| Compound | Space group | Method | Result | observed |
|---|---|---|---|---|
| trigonal CaYNi2As2 | P-3m1 | DFT-r2SCAN | E_hull 5 meV per atom; atomization energy per atom 4.60 eV/atom; D(EF) 0.28 per eV per atom; unenhanced Sommerfeld coefficient γ 3.90 mJ/(mol K²); theoretical density 5.87 g/cc | - |
| Ni2Pt4Cu3 | C2/m | DFT-r2SCAN | E_hull 24 meV per atom; atomization energy per atom 4.99 eV/atom; D(EF) 0.62 per eV per atom; unenhanced Sommerfeld coefficient γ 13.14 mJ/(mol K²); theoretical density 15.26 g/cc; spin-orbit-corrected formation energy per atom -0.122 eV/atom | - |
| trigonal YAl2Si2 | P-3m1 | DFT-r2SCAN | E_hull 0.0 meV per atom; atomization energy per atom 4.54 eV/atom; D(EF) 0.31 per eV per atom; unenhanced Sommerfeld coefficient γ 3.65 mJ/(mol K²); theoretical density 3.30 g/cc | Sommerfeld coefficient 5.9 mJ/(mol K²) (CaAl2Si2 type, polycrystal, sample contains up to 5% Al impurity, relaxation calorimetry) |
| cubic NiCu3 | Fm-3m | DFT-r2SCAN | E_hull 60 meV per atom; atomization energy per atom 4.02 eV/atom; D(EF) 0.42 per eV per atom; unenhanced Sommerfeld coefficient γ 3.92 mJ/(mol K²); theoretical density 9.27 g/cc | - |
| tetragonal Hf4IrBi2 | I4/mcm | DFT-r2SCAN | E_hull 0.0 meV per atom; atomization energy per atom 5.81 eV/atom; D(EF) 0.37 per eV per atom; unenhanced Sommerfeld coefficient γ 6.16 mJ/(mol K²); theoretical density 13.45 g/cc; spin-orbit-corrected formation energy per atom -0.495 eV/atom | - |
| CaCoPdSi2 | I-4m2 | DFT-r2SCAN | E_hull 46 meV per atom; atomization energy per atom 4.70 eV/atom; D(EF) 0.39 per eV per atom; unenhanced Sommerfeld coefficient γ 4.55 mJ/(mol K²); theoretical density 5.34 g/cc | - |
| Ti2TaPtN | P4/mmm | DFT-r2SCAN | E_hull 85 meV per atom; atomization energy per atom 6.70 eV/atom; D(EF) 0.56 per eV per atom; unenhanced Sommerfeld coefficient γ 6.55 mJ/(mol K²); theoretical density 11.53 g/cc; spin-orbit-corrected formation energy per atom -1.147 eV/atom | - |
| tetragonal PtCu4Zn4 | I4/mmm | DFT-r2SCAN | E_hull 39 meV per atom; atomization energy per atom 3.21 eV/atom; D(EF) 0.31 per eV per atom; unenhanced Sommerfeld coefficient γ 6.66 mJ/(mol K²); theoretical density 10.23 g/cc; spin-orbit-corrected formation energy per atom -0.187 eV/atom | - |
| trigonal Sr2MgNiIn6 | P-3m1 | DFT-r2SCAN | E_hull 83 meV per atom; atomization energy per atom 2.81 eV/atom; D(EF) 0.45 per eV per atom; unenhanced Sommerfeld coefficient γ 10.6 mJ/(mol K²); theoretical density 5.97 g/cc | - |
| PdAu2Sn6 | C2/m | DFT-r2SCAN | E_hull 104 meV per atom; atomization energy per atom 3.47 eV/atom; D(EF) 0.34 per eV per atom; unenhanced Sommerfeld coefficient γ 7.20 mJ/(mol K²); theoretical density 8.58 g/cc; spin-orbit-corrected formation energy per atom -0.078 eV/atom | - |
| monoclinic FeCoPt3 | P2_1/m | DFT-r2SCAN | E_hull 53 meV per atom; atomization energy per atom 5.51 eV/atom; D(EF) 0.41 per eV per atom; unenhanced Sommerfeld coefficient γ 4.80 mJ/(mol K²); theoretical density 16.62 g/cc; spin-orbit-corrected formation energy per atom -0.205 eV/atom | - |
| rhombohedral Y4Rh2Au | R-3m | DFT-r2SCAN | E_hull 64 meV per atom; atomization energy per atom 5.15 eV/atom; D(EF) 0.57 per eV per atom; unenhanced Sommerfeld coefficient γ 9.38 mJ/(mol K²); theoretical density 7.69 g/cc; spin-orbit-corrected formation energy per atom -0.765 eV/atom | - |
| rhombohedral Mg4Pd2CuAu | R-3m | DFT-r2SCAN | E_hull 36 meV per atom; atomization energy per atom 3.32 eV/atom; D(EF) 0.34 per eV per atom; unenhanced Sommerfeld coefficient γ 6.32 mJ/(mol K²); theoretical density 7.38 g/cc; spin-orbit-corrected formation energy per atom -0.527 eV/atom | - |
| orthorhombic Cr2Co5Ir | Amm2 | DFT-r2SCAN | E_hull 111 meV per atom; atomization energy per atom 4.67 eV/atom; D(EF) 0.57 per eV per atom; unenhanced Sommerfeld coefficient γ 10.72 mJ/(mol K²); theoretical density 10.49 g/cc; spin-orbit-corrected formation energy per atom 0.047 eV/atom | - |
| monoclinic Ca4MgGa | C2/c | DFT-r2SCAN | E_hull 71 meV per atom; atomization energy per atom 2.32 eV/atom; D(EF) 1.00 per eV per atom; unenhanced Sommerfeld coefficient γ 14.10 mJ/(mol K²); theoretical density 2.06 g/cc | - |
| orthorhombic Sr3Rh2Zn2 | Pbcm | DFT-r2SCAN | E_hull 34 meV per atom; atomization energy per atom 3.10 eV/atom; D(EF) 0.44 per eV per atom; unenhanced Sommerfeld coefficient γ 7.28 mJ/(mol K²); theoretical density 5.75 g/cc | - |
| tetragonal Nb4WGe3 | I4/mcm | DFT-r2SCAN | E_hull 3 meV per atom; atomization energy per atom 6.11 eV/atom; D(EF) 0.58 per eV per atom; unenhanced Sommerfeld coefficient γ 10.96 mJ/(mol K²); theoretical density 9.84 g/cc; spin-orbit-corrected formation energy per atom -0.445 eV/atom | - |
| rhombohedral Ni3Zn2Ga2 | R-3m | DFT-r2SCAN | E_hull 27 meV per atom; atomization energy per atom 3.54 eV/atom; D(EF) 0.28 per eV per atom; unenhanced Sommerfeld coefficient γ 4.62 mJ/(mol K²); theoretical density 8.26 g/cc | - |
| Co3PdGa4 | Pmmm | DFT-r2SCAN | E_hull 55 meV per atom; atomization energy per atom 3.96 eV/atom; D(EF) 0.28 per eV per atom; unenhanced Sommerfeld coefficient γ 5.20 mJ/(mol K²); theoretical density 9.32 g/cc | - |
| monoclinic Ca4Ag5Sn3 | Cm | DFT-r2SCAN | E_hull 14 meV per atom; atomization energy per atom 3.19 eV/atom; D(EF) 0.31 per eV per atom; unenhanced Sommerfeld coefficient γ 8.8 mJ/(mol K²); theoretical density 6.00 g/cc; spin-orbit-corrected formation energy per atom -0.483 eV/atom | - |
| Hf3Au4Ge2 | P-62m | DFT-r2SCAN | E_hull 72 meV per atom; atomization energy per atom 4.99 eV/atom; D(EF) 0.26 per eV per atom; unenhanced Sommerfeld coefficient γ 5.49 mJ/(mol K²); theoretical density 14.86 g/cc; spin-orbit-corrected formation energy per atom -0.513 eV/atom | - |
| Mn4Co8Ga3Al | R-3m | DFT-r2SCAN | E_hull 0.0 meV per atom; atomization energy per atom 4.19 eV/atom; D(EF) 0.37 per eV per atom; unenhanced Sommerfeld coefficient γ 14.1 mJ/(mol K²); theoretical density 8.27 g/cc | - |
| Ti2AuIn | Pmmn | DFT-r2SCAN | E_hull 0.0 meV per atom; atomization energy per atom 4.20 eV/atom; D(EF) 0.45 per eV per atom; unenhanced Sommerfeld coefficient γ 4.24 mJ/(mol K²); theoretical density 9.40 g/cc; spin-orbit-corrected formation energy per atom -0.424 eV/atom | - |
| hexagonal La5MgSn3 | P6_3/mcm | DFT-r2SCAN | E_hull 35 meV per atom; atomization energy per atom 4.18 eV/atom; D(EF) 0.55 per eV per atom; unenhanced Sommerfeld coefficient γ 11.70 mJ/(mol K²); theoretical density 6.22 g/cc; spin-orbit-corrected formation energy per atom -0.724 eV/atom | - |
| orthorhombic Tl2TcOF5 | Fmm2 | r2SCAN+rVV10 | E_hull 83 meV per atom; atomization energy per atom 4.16 eV/atom; D(EF) 0.04 per eV per atom; unenhanced Sommerfeld coefficient γ 0.81 mJ/(mol K²); theoretical density 6.75 g/cc; spin-orbit-corrected formation energy per atom -2.047 eV/atom | - |
| tetragonal La2Mg2Co | P4/mmm | DFT-r2SCAN | E_hull 89 meV per atom; atomization energy per atom 3.23 eV/atom; D(EF) 0.77 per eV per atom; unenhanced Sommerfeld coefficient γ 9.05 mJ/(mol K²); theoretical density 4.55 g/cc | - |
| Nb6Co7 μ phase | - | DFT-r2SCAN | E_hull 37 meV per atom; atomization energy per atom 5.59 eV/atom; D(EF) 0.88 per eV per atom; unenhanced Sommerfeld coefficient γ 27.0 mJ/(mol K²); theoretical density 8.94 g/cc | - |
| orthorhombic Cr6RhIr5 | Immm | DFT-r2SCAN | E_hull 9 meV per atom; atomization energy per atom 5.39 eV/atom; D(EF) 1.24 per eV per atom; unenhanced Sommerfeld coefficient γ 35.2 mJ/(mol K²); theoretical density 13.99 g/cc; spin-orbit-corrected formation energy per atom -0.224 eV/atom | - |
| La3RhGe2 | Pnma | DFT-r2SCAN | E_hull 0.0 meV per atom; atomization energy per atom 5.13 eV/atom; D(EF) 0.16 per eV per atom; unenhanced Sommerfeld coefficient γ 2.28 mJ/(mol K²); theoretical density 6.90 g/cc | - |
| monoclinic Y5Ta2O12 | C2/m | DFT-r2SCAN | E_hull 37 meV per atom; atomization energy per atom 7.35 eV/atom; D(EF) 0.06 per eV per atom; unenhanced Sommerfeld coefficient γ 2.9 mJ/(mol K²); theoretical density 6.51 g/cc; spin-orbit-corrected formation energy per atom -3.628 eV/atom | - |
| hexagonal Ta3B2S | P6_3/mmc | DFT-r2SCAN | E_hull 95 meV per atom; atomization energy per atom 7.38 eV/atom; D(EF) 0.25 per eV per atom; unenhanced Sommerfeld coefficient γ 3.48 mJ/(mol K²); theoretical density 12.36 g/cc; spin-orbit-corrected formation energy per atom -0.841 eV/atom | - |
| rhombohedral Sr2Mg17 | R-3m | DFT-r2SCAN | E_hull 0.0 meV per atom; atomization energy per atom 1.77 eV/atom; D(EF) 0.46 per eV per atom; unenhanced Sommerfeld coefficient γ 20.3 mJ/(mol K²); theoretical density 2.00 g/cc | - |